| Crystal | Symmetry | Functional | Result |
|---|---|---|---|
| RuOF$_{2}$ | P2$_{1}$ | DFT (r2SCAN) | unit-cell volume 183.2 Å³; number of atoms in the cell 16; volume per atom 11.45 Å³ |
| NbPd$_{5}$ | Cmmm | DFT (r2SCAN) | unit-cell volume 182.4 Å³; number of formula units Z 2; volume per atom 15.20 Å³ |
| CsLaS$_{2}$ | R$\bar{3}$m | hybrid DFT (HSE06) | unit-cell volume (hexagonal axes) 392.8 Å³; number of atoms in the cell 12; volume per atom 32.73 Å³ |
| TiMoN | Imma | DFT (PBEsol) | unit-cell volume 141.3 Å³; number of atoms in the cell 12; volume per atom 11.78 Å³ |
| CuTaWO7 | P21 | r2SCAN+rVV10 | unit-cell volume 940.8 Å³; number of formula units Z 8 |
| NbHfSiGe | Pmmm | DFT (PBE) | unit-cell volume 69.34 Å³; number of formula units Z 1 |
| YSb$_{2}$ | P6/mmm | vdW-DF2 | unit-cell volume (Z = 1) 92.94 Å³; volume per atom 30.98 Å³ |
| GeBi$_{2}$Te$_{4}$ | R3m | DFT (LDA) | unit-cell volume (hexagonal axes) 651.1 Å³; number of formula units Z 3; volume per atom 31.00 Å³ |
| Rb$_{3}$WF$_{8}$ | Cmc2$_{1}$ | r2SCAN+U | unit-cell volume 829.9 Å³; number of formula units Z 4; volume per atom 17.29 Å³ |
| MoAsP | Cm | PET-MAD-S 1.6 (machine-learned potential) | unit-cell volume 191.8 Å³; number of formula units Z 4; volume per atom 15.98 Å³ |
| ZrNbSi | Ima2 | rSCAN | unit-cell volume (12 atoms) 212.9 Å³; volume per atom 17.74 Å³ |
| CoAuIn$_{2}$ | Cmmm | PET-OMat-S (machine-learned potential) | unit-cell volume 490.5 Å³; number of atoms in the cell 24; volume per atom 20.44 Å³ |
| Ba$_{3}$NP | P6$_{3}$/mmc | rev-vdW-DF2 | unit-cell volume (Z = 2) 304.5 Å³; volume per atom 30.45 Å³ |
| TaV$_{2}$S$_{5}$Se | P3m1 | rVV10 | unit-cell volume (Z = 1) 171.4 Å³ |
| Cr$_{4}$BC | P4/mbm | PET-OMat-S (machine-learned potential) | unit-cell volume (24 atoms) 219.4 Å³; volume per atom 9.142 Å³ |
| LaSF | P4/nmm | optB88-vdW | unit-cell volume 115.9 Å³; number of formula units Z 2 |
| CdMg$_{4}$S$_{2}$Se$_{3}$ | I$\bar{4}$m2 | DFT (r2SCAN) | unit-cell volume 503.7 Å³; number of formula units Z 2; volume per atom 25.18 Å³ |
| ThCr2Si2-type BaPd$_{2}$As$_{2}$ | I4/mmm | DFT (r2SCAN) | unit-cell volume (10 atoms) 213.9 Å³ |
| MoPtAl2 | P4/mmm | DFT (PBEsol) | unit-cell volume (4 atoms) 57.78 Å³ |
| Ag$_{2}$Nb$_{2}$N$_{3}$F$_{3}$ | C2 | DFT (PBE) | unit-cell volume (20 atoms) 271.7 Å³ |
| Ga$_{3}$Sb$_{2}$As | P3m1 | WC | unit-cell volume (Z = 1) 162.5 Å³ |
| Sc$_{6}$SeO$_{12}$ | R$\bar{3}$ | DFT (r2SCAN) | unit-cell volume (hexagonal axes, Z = 3) 623.6 Å³; volume per atom 10.94 Å³ |
| Rb$_{3}$PaSb$_{3}$Se$_{8}$ | R$\bar{3}$m | r2SCAN+rVV10 | unit-cell volume (hexagonal axes, Z = 3) 1460 Å³ |
| Ta$_{2}$MoCo$_{9}$ | R$\bar{3}$m | EAM (force field) | unit-cell volume (hexagonal axes, 36 atoms) 439.8 Å³ |